Crystal, Space group, Method, Conventional cell volume (8 atoms) [Å³]
TaNb2VN4, Pmm2, TM, 82.32